Crystal & Symmetry & Theory & Result \\
\hline
tetragonal CaAu$_6$Si$_2$ & P4/mmm, no. 123 & r²SCAN & ε″ (interband, 3 eV) 13; ε″ (interband, 5 eV) 5.6 \\
orthorhombic NbPt$_2$Cu & Pmmn, no. 59 & r²SCAN & ε″ (interband, 3 eV) 22; ε″ (interband, 5 eV) 11 \\
tetragonal YPd$_3$Ga$_4$ & P4/mmm, no. 123 & r²SCAN & ε″ (interband, 0.5 eV) 73; ε″ (interband, 0.75 eV) 47; ε″ (interband, 1 eV) 36; ε″ (interband, 1.25 eV) 21; ε″ (interband, 1.5 eV) 14; ε″ (interband, 2 eV) 9.7 \\
hexagonal Hf$_6$IrGa$_2$ & P$\bar{6}$2m, no. 189 & r²SCAN & ε″ (interband, 3 eV) 16; ε″ (interband, 5 eV) 11 \\
orthorhombic LaNiIrAl$_5$ & Imm2, no. 44 & r²SCAN & ε″ (interband, 3 eV) 13; ε″ (interband, 5 eV) 9.1 \\
cubic Sc$_2$PdZn & Fm$\bar{3}$m, no. 225 & r²SCAN & ε″ (interband, 3 eV) 8.4; ε″ (interband, 5 eV) 9.2 \\
cubic MgTiAu$_2$ & Fm$\bar{3}$m, no. 225 & r²SCAN & ε″ (interband, 0.5 eV) 44; ε″ (interband, 0.75 eV) 45; ε″ (interband, 1 eV) 26; ε″ (interband, 1.25 eV) 18; ε″ (interband, 1.5 eV) 15; ε″ (interband, 2 eV) 12 \\
tetragonal Y$_2$Ir$_4$Ga$_3$Sn & P$\bar{4}$m2, no. 115 & r²SCAN & ε″ (interband, 0.5 eV) 59; ε″ (interband, 0.75 eV) 46; ε″ (interband, 1 eV) 32; ε″ (interband, 1.25 eV) 18; ε″ (interband, 1.5 eV) 22; ε″ (interband, 2 eV) 20 \\
tetragonal HfGa$_2$ & I4$_1$/amd, no. 141 & r²SCAN & ε″ (interband, 0.5 eV) 59; ε″ (interband, 0.75 eV) 42; ε″ (interband, 1 eV) 35; ε″ (interband, 1.25 eV) 28; ε″ (interband, 1.5 eV) 28; ε″ (interband, 2 eV) 24 \\
monoclinic Zr$_2$NiGeSi & C2/m, no. 12 & r²SCAN & ε″ (interband, 3 eV) 16; ε″ (interband, 5 eV) 11 \\
trigonal Y$_2$Rh$_3$In & P$\bar{3}$m1, no. 164 & r²SCAN & ε″ (interband, 0.5 eV) 97; ε″ (interband, 0.75 eV) 59; ε″ (interband, 1 eV) 42; ε″ (interband, 1.25 eV) 27; ε″ (interband, 1.5 eV) 20; ε″ (interband, 2 eV) 12 \\
orthorhombic Nb$_8$Ge & Fmmm, no. 69 & r²SCAN & ε″ (interband, 3 eV) 17; ε″ (interband, 5 eV) 15 \\
La6As3P2Te & C2/m & r2SCAN+rVV10 & ε″ (interband, 0.5 eV) 0.81; ε″ (interband, 0.75 eV) 0.29; ε″ (interband, 1 eV) 0.27; ε″ (interband, 1.25 eV) 1.1; ε″ (interband, 1.5 eV) 3.7; ε″ (interband, 2 eV) 7.6 \\
HfTi5Fe4 & P4/mmm & r²SCAN & ε″ (interband, 3 eV) 30; ε″ (interband, 5 eV) 10 \\
Ba4Pt2Cl & R-3m & r2SCAN+rVV10 & ε″ (interband, 3 eV) 3.7; ε″ (interband, 5 eV) 3.3 \\
BaPd2Au & R-3m & r²SCAN & ε″ (interband, 3 eV) 7.4; ε″ (interband, 5 eV) 4.3 \\